DFT results

Formula; Space group; Method; Result
Ga2AlN3; I-4m2; r2SCAN meta-GGA; "unit cell volume 133.0 Å³; number of formula units Z 2"
TiAu; P4/mmm; DFT (PBEsol); "unit cell volume 32.39 Å³; number of formula units Z 1; volume per atom 16.20 Å³"
Ge2Sb2Te5 (GST); Cm; r2SCAN meta-GGA; unit cell volume (Z = 2) 572.7 Å³
TaNi4; I4/m; HISS; "unit cell volume (10 atoms) 115.5 Å³; volume per atom 11.55 Å³"
CsClO3 (cesium chlorate); R3m; HSE06 hybrid DFT; "unit cell volume (hexagonal axes) 313.9 Å³; number of atoms in the cell 15; volume per atom 20.93 Å³"
Pd5Ga7; R-3m; r2SCAN meta-GGA; "conventional cell volume (hexagonal axes, Z = 3) 573.8 Å³; volume per atom 15.94 Å³"
ScAlN2; P3m1; DFT (PBE); "unit cell volume 50.33 Å³; number of atoms in the cell 4"
SnSi4CGe4; R3m; r2SCAN meta-GGA; "unit cell volume (hexagonal axes) 611.3 Å³; number of formula units Z 3; volume per atom 20.38 Å³"
CdHg3Se4; P-43m; WC; "unit-cell volume 233.1 Å³; number of formula units Z 1"
SrB2PtO6; R-3; r2SCAN meta-GGA; "unit cell volume (hexagonal axes) 345.8 Å³; number of formula units Z 3"
ordered In0.5Ga0.5N; I-42d; r²SCANh; conventional cell volume (16 atoms) 211.2 Å³
Sr2AuCu; P21/m; vdW-DF; "conventional cell volume 246.5 Å³; number of atoms in the cell 8; volume per atom 30.81 Å³"
TiSnO4; I41md; r2SCAN meta-GGA; "unit cell volume 271.8 Å³; number of formula units Z 4"
HfZrC2; P4/nmm; DFT (PBEsol); "cell volume V 99.79 Å³; number of formula units Z 2; volume per atom 12.47 Å³"
MgCd3Zr4Zn4; I4mm; SOGGA11; volume of the unit cell (24 atoms) 495.2 Å³
zinc blende magnesium sulfide; -; MACE-MPA-0 (machine-learned potential); "unit cell volume 185.8 Å³; number of formula units Z 4; volume per atom 23.23 Å³"
NaSc3Te4; I4/mmm; r²SCAN+rVV10; cell volume V (Z = 2) 416.2 Å³
ZrTaCo2Ni2; Imm2; r2SCAN meta-GGA; cell volume V (12 atoms) 156.0 Å³
CaBi6O4(PO4)4; P-1; HSE06 hybrid DFT; "unit-cell volume 424.4 Å³; number of formula units Z 1"
Cs2SeS; Pmc21; r²SCAN+rVV10; "volume of the conventional unit cell 284.3 Å³; number of formula units Z 2"
TaNbS4; C2/m; r²SCAN+D3(BJ); "cell volume V 460.8 Å³; number of formula units Z 4"
HgAt; Fm-3m; PBEsol+SOC; "cell volume V (8 atoms) 275.0 Å³; volume per atom 34.38 Å³"
Th3O2N2F2; P-3m1; vdW-DF3-opt2; "conventional cell volume (9 atoms) 140.4 Å³; volume per atom 15.60 Å³"
hcp hafnium; P63/mmc; DFT-LDA; "volume of the unit cell 41.64 Å³; number of atoms in the cell 2; volume per atom 20.82 Å³"